Simulation summary

compound  space group  method  states at the Fermi level [per eV per atom]
CaAu$_8$In$_2$  C2/m  DFT-r2SCAN  0.25
YMgRh$_2$Si$_2$  P-3m1  DFT-r2SCAN  0.38
TlMnTiS$_3$  Cmcm  DFT-r2SCAN  0.28
Ba$_5$Au$_2$O$_2$  C2/m  r²SCAN+rVV10  0.48